tetragonal Sr3Ru2O7, u: 4.2, double counting: following, bands: r2scan, kelvin: 600 by r2SCAN+DMFT at 600 K with U = 4.2 eV → percentage of magnetic-ion-derived states at the poorer edge of the DMFT gap Eg, reported as 0 if Eg is zero or set by a wide band 0.00 %
Y2PdGe3 [P6/mmm] by PBEsol+DMFT at 600 K with a fixed double counting → percentage of magnetic-ion-derived states at the poorer edge of the DMFT gap Eg, reported as 0 if Eg is zero or set by a wide band 0.00 %
hexagonal CoRhBi [P6_3/mmc], double counting: fixed, bands: r2scan, kelvin: 600 by r2SCAN+DMFT at 600 K with a fixed double counting → percentage of magnetic-ion-derived states at the poorer edge of the DMFT gap Eg, reported as 0 if Eg is zero or set by a wide band 0.00 %
bilayer ruthenate Ca3Ru2O7, j: 0.31, double counting: following, bands: r2scan, kelvin: 600 by r2SCAN+DMFT at 600 K with J = 0.31 eV → percentage of magnetic-ion-derived states at the poorer edge of the DMFT gap Eg, reported as 0 if Eg is zero or set by a wide band 0.00 %
hexagonal ordered Mn5Ge1.5Si1.5 [P-62m] by PBEsol+DMFT at 600 K with a fixed double counting → percentage of magnetic-ion-derived states at the poorer edge of the DMFT gap Eg, reported as 0 if Eg is zero or set by a wide band 0.00 %, average long-lived magnetic moment of the Mn atoms from DMFT 2.40 μB
tau-MnAl [P4/mmm], double counting: fixed, bands: r2scan, kelvin: 600 by r2SCAN+DMFT at 600 K with a fixed double counting → percentage of magnetic-ion-derived states at the poorer edge of the DMFT gap Eg, reported as 0 if Eg is zero or set by a wide band 0.00 %
cubic CrCoRuSi [F-43m], double counting: fixed, bands: r2scan, kelvin: 600 by r2SCAN+DMFT at 600 K with a fixed double counting → percentage of magnetic-ion-derived states at the poorer edge of the DMFT gap Eg, reported as 0 if Eg is zero or set by a wide band 0.00 %
tetragonal SrRuN [P4_2/mmc], double counting: following, bands: pbesol, kelvin: 600 by PBEsol+DMFT at 600 K → percentage of magnetic-ion-derived states at the poorer edge of the DMFT gap Eg, reported as 0 if Eg is zero or set by a wide band 0.00 %
monoclinic CeRuGe5 [C2/m], double counting: fixed, bands: r2scan, kelvin: 600 by r2SCAN+DMFT at 600 K with a fixed double counting and no 4f levels on trivalent Ce → percentage of magnetic-ion-derived states at the poorer edge of the DMFT gap Eg, reported as 0 if Eg is zero or set by a wide band 0.00 %
Mn2TiSi [Fm-3m], u: 9.2, double counting: fixed, bands: r2scan, kelvin: 600 by r2SCAN+DMFT at 600 K with U = 9.2 eV and a fixed double counting → percentage of magnetic-ion-derived states at the poorer edge of the DMFT gap Eg, reported as 0 if Eg is zero or set by a wide band 0.00 %
D03 Fe3Ga by PBEsol+DMFT at 600 K with a fixed double counting → percentage of magnetic-ion-derived states at the poorer edge of the DMFT gap Eg, reported as 0 if Eg is zero or set by a wide band 0.00 %, average long-lived magnetic moment of the Fe atoms from DMFT 1.57 μB
rhombohedral Ni4AlGe3 [R3], double counting: fixed, bands: pbesol, kelvin: 600 by PBEsol+DMFT at 600 K with a fixed double counting → percentage of magnetic-ion-derived states at the poorer edge of the DMFT gap Eg, reported as 0 if Eg is zero or set by a wide band 0.00 %
Ti2Co3Pt3 [Pmmm] by r2SCAN+DMFT at 600 K with a fixed double counting → percentage of magnetic-ion-derived states at the poorer edge of the DMFT gap Eg, reported as 0 if Eg is zero or set by a wide band 0.00 %
tetragonal NiPd2CuAu4 [P4/mmm], double counting: fixed, bands: pbesol, kelvin: 600 by PBEsol+DMFT at 600 K with a fixed double counting → percentage of magnetic-ion-derived states at the poorer edge of the DMFT gap Eg, reported as 0 if Eg is zero or set by a wide band 0.00 %
monoclinic Ca2MnAl3 [C2], double counting: fixed, bands: pbesol, kelvin: 600 by PBEsol+DMFT at 600 K with a fixed double counting → percentage of magnetic-ion-derived states at the poorer edge of the DMFT gap Eg, reported as 0 if Eg is zero or set by a wide band 0.00 %, average long-lived magnetic moment of the Mn atoms from DMFT 3.60 μB
trigonal Lu6MnCo9Si2 [P-3m1], double counting: fixed, bands: pbesol, kelvin: 600 by PBEsol+DMFT at 600 K with a fixed double counting → percentage of magnetic-ion-derived states at the poorer edge of the DMFT gap Eg, reported as 0 if Eg is zero or set by a wide band 0.00 %
D019 Mn3Ga [P63/mmc], double counting: fixed, kelvin: 600 by r2SCAN+DMFT at 600 K with a fixed double counting → percentage of magnetic-ion-derived states at the poorer edge of the DMFT gap Eg, reported as 0 if Eg is zero or set by a wide band 0.00 %
hexagonal ThRhAl [P-62m] by PBEsol+DMFT at 600 K with a fixed double counting → percentage of magnetic-ion-derived states at the poorer edge of the DMFT gap Eg, reported as 0 if Eg is zero or set by a wide band 0.00 %
monoclinic MnRu3Si8 [C2/m], j: 1.1, double counting: fixed, kelvin: 600 by r2SCAN+DMFT at 600 K with J = 1.1 eV and a fixed double counting → percentage of magnetic-ion-derived states at the poorer edge of the DMFT gap Eg, reported as 0 if Eg is zero or set by a wide band 0.00 %
cubic La6Ni23 [Fm-3m], double counting: fixed, bands: r2scan, kelvin: 600 by r2SCAN+DMFT at 600 K with a fixed double counting → percentage of magnetic-ion-derived states at the poorer edge of the DMFT gap Eg, reported as 0 if Eg is zero or set by a wide band 0.00 %
cavoite (CaV3O7), double counting: following, bands: pbesol, kelvin: 600 by PBEsol+DMFT at 600 K → percentage of magnetic-ion-derived states at the poorer edge of the DMFT gap Eg, reported as 0 if Eg is zero or set by a wide band 81 %
trigonal LiV4TlC42S8 [P3], double counting: fixed, bands: pbesol, kelvin: 600 by PBEsol+DMFT at 600 K with a fixed double counting → percentage of magnetic-ion-derived states at the poorer edge of the DMFT gap Eg, reported as 0 if Eg is zero or set by a wide band 0.00 %
ScTi9N9 [P-1] by PBEsol+DMFT at 600 K → percentage of magnetic-ion-derived states at the poorer edge of the DMFT gap Eg, reported as 0 if Eg is zero or set by a wide band 0.00 %
cubic ZrNbMn4 [F-43m], double counting: fixed, bands: r2scan, kelvin: 600 by r2SCAN+DMFT at 600 K with a fixed double counting → percentage of magnetic-ion-derived states at the poorer edge of the DMFT gap Eg, reported as 0 if Eg is zero or set by a wide band 0.00 %